DFT results

We ran r²SCAN on the Sc-Zr-In compound Sc6Zr3In (#11) and found that its unit cell volume is 474.4 Å³ and its number of atoms in the cell is 20.
We ran r²SCAN on CuScSe2 (C2/m) and found that its unit cell volume is 332.2 Å³ and its number of atoms in the cell is 16.
When La3YAl8 (P3m1) is calculated with PET-OMat-S (machine-learned potential), the unit cell volume (Z = 1) is 264.7 Å³ and the volume per atom is 22.06 Å³.
When Fe5Co4Ni (P4/mmm) is calculated with GGA-PBEsol, the unit cell volume is 109.7 Å³ and the number of formula units Z is 1.
When Hg3PbTe4 (mercury lead telluride) (#8) is calculated with MACE-MPA-0 (machine-learned potential), the unit cell volume is 613.4 Å³ and the number of formula units Z is 2.
When FeCr2SeS3 (#44) is calculated with r²SCAN, the unit cell volume is 516.0 Å³, the number of formula units Z is 4 and the volume per atom is 18.43 Å³.
We ran r²SCAN on Li2TiN2 (P-3m1) and found that its unit cell volume is 43.88 Å³ and its number of atoms in the cell is 5.
We ran GGA-PBEsol on KLuTe2 (potassium lutetium telluride) (#166) and found that its unit cell volume (hexagonal axes, 12 atoms) is 397.9 Å³.
We ran PET-MAD-S 1.6 (machine-learned potential) on GaSb (gallium antimonide) and found that its unit cell volume (8 atoms) is 231.3 Å³.
When CaF2-type CoSi2 is calculated with GGA-PBEsol, the unit cell volume is 149.9 Å³ and the number of formula units Z is 4.
We ran GGA-PBE on CuPt-ordered Al0.5Ga0.5As and found that its unit cell volume (hexagonal axes, 12 atoms) is 284.0 Å³.
We ran r²SCAN on LiVS2 (P63/mmc) and found that its unit cell volume (8 atoms) is 120.9 Å³.
We ran DFT-LDA on HfS2 (R-3m) and found that its unit cell volume (hexagonal axes, Z = 3) is 193.5 Å³.
When TlSeS (P21/c) is calculated with r²SCAN, the unit cell volume (Z = 4) is 356.6 Å³.
We ran GGA-PBEsol on NiAs-type ZrTe (#194) and found that its unit cell volume is 92.62 Å³ and its number of formula units Z is 2.
We ran PET-MAD-S 1.6 (machine-learned potential) on TlGeI3 (#63) and found that its unit cell volume is 745.6 Å³, its number of atoms in the cell is 20 and its volume per atom is 37.28 Å³.